r2SCAN gives Sc3Ag2Al4 (C2/m, no. 12) a Vzz at the Ag nucleus of 9.86 ×10²¹ V/m² and a quadrupole asymmetry parameter for silver of 0.14.

r2SCAN predicts that Pd6AgAl (P4/mmm, no. 123) has a volume-specific absorption cross-section σ_abs/V of a small sphere in H₂O (400–700 nm) of 20 μm²/μm³ and a volume-specific absorption cross-section σ_abs/V of a small sphere in H₂O (700–1350 nm) of 4.7 μm²/μm³.

r2SCAN gives La2MgRuC (P4/mmm, no. 123) a magnitude of CQ(Mg) of 4.15 MHz, a highest nuclear quadrupole resonance frequency of magnesium of 1.24 MHz, a Vzz at the Ru nucleus of -24.8 ×10²¹ V/m², a quadrupole asymmetry parameter for ruthenium of 0.00, a magnitude of CQ(Ru) of 276 MHz and a highest nuclear quadrupole resonance frequency of ruthenium of 82.8 MHz.

HISS gives SiGe7 (P-4m2, no. 115) (uniaxial strain ε = -2% along [110]) an average volume per atom of 22 Å^3/atom.

r2SCAN gives Be3P2 (P42/nmc) (at 300 K) a frequency ω at which the normalized cumulative κL of 100 nm grains reaches 50% of 135 1/cm and a frequency ω at which the normalized cumulative κL of 100 nm grains reaches 90% of 228 1/cm.

OFR2 gives Ca3Ag2Ga (P4/mmm) (-1% biaxial strain in the (100) plane) an average DOS within approximately ±0.2 eV of the Fermi level of 0.602 states/eV per atom.

r²SCAN+rVV10 gives DyIBr2 (C2/m, no. 12) a hole effective mass at 3° from [101] of 0.61 m₀, a mh* (∥ b) of 1.9 m₀ and a hole effective mass at 2° from [10−1] of 3.7 m₀.

TM predicts that full-Heusler Ba2AuSb ((001) plane strained biaxially by +4.5%, remaining dimensions unchanged) has a strain energy Es of 34.29 meV/atom and a direction-averaged in-plane stress σip (positive for tension) of 3.357 GPa.